First-principles data

r2SCAN+rVV10 run on Bi2PdRb2 in Cmcm finished: EFG V_zz (Bi) = 55.6 ×10²¹ V/m², EFG asymmetry (Bi) = 0.04, magnitude of the Bi quadrupole coupling constant = 568 MHz, highest Bi NQR frequency = 94.6 MHz
r2SCAN run on In2PdPt8 in Immm finished: EFG V_zz (Pd) = -1.22 ×10²¹ V/m², magnitude of the Pd quadrupole coupling constant = 19.4 MHz, highest Pd NQR frequency = 5.79 MHz, EFG V_zz (In) = -7.51 ×10²¹ V/m², EFG asymmetry (In) = 0.03
r2SCAN run on AlMnNi6 in P4/mmm finished: EFG V_zz (Mn) = -0.32 ×10²¹ V/m², EFG asymmetry (Mn) = 0.00, magnitude of the Mn quadrupole coupling constant = 2.53 MHz, highest Mn NQR frequency = 0.760 MHz, EFG V_zz (Al) = -0.11 ×10²¹ V/m², EFG asymmetry (Al) = 0.00
r2SCAN run on RuV3W2 in P4/mmm finished: EFG V_zz (W) = 6.71 ×10²¹ V/m², EFG asymmetry (W) = 0.00, EFG V_zz (Ru) = -5.16 ×10²¹ V/m², EFG asymmetry (Ru) = 0.00, magnitude of the Ru quadrupole coupling constant = 57.4 MHz, highest Ru NQR frequency = 17.2 MHz
r2SCAN run on alpha-NaO3V finished: EFG V_zz (V) = -3.49 ×10²¹ V/m², EFG asymmetry (V) = 0.58, magnitude of the V quadrupole coupling constant = 4.39 MHz, highest V NQR frequency = 0.907 MHz
r2SCAN+rVV10 run on Ag2GeSe4Sr in I222 finished: EFG V_zz (Ge) = 1.52 ×10²¹ V/m², EFG asymmetry (Ge) = 0.13, magnitude of the Ge quadrupole coupling constant = 7.22 MHz, highest Ge NQR frequency = 1.20 MHz, EFG V_zz (Se) = 29.0 ×10²¹ V/m², EFG asymmetry (Se) = 0.58
r2SCAN run on Cu6Si4Sr in P-6m2 finished: EFG V_zz (Sr) = -2.42 ×10²¹ V/m², EFG asymmetry (Sr) = 0.00, magnitude of the Sr quadrupole coupling constant = 17.8 MHz, highest Sr NQR frequency = 2.97 MHz
r2SCAN run on CoNPdSr2 in P4/mmm finished: EFG V_zz (Sr) = -10.7 ×10²¹ V/m², EFG asymmetry (Sr) = 0.67, magnitude of the Sr quadrupole coupling constant = 78.6 MHz, highest Sr NQR frequency = 12.6 MHz, EFG V_zz (Co) = 0.06 ×10²¹ V/m², EFG asymmetry (Co) = 0.69